Calculated properties

According to PBEsol, delta-Pd2Al3 has a volume of the conventional unit cell (Z = 1) of 78.90 Å³ and a volume per atom of 15.78 Å³.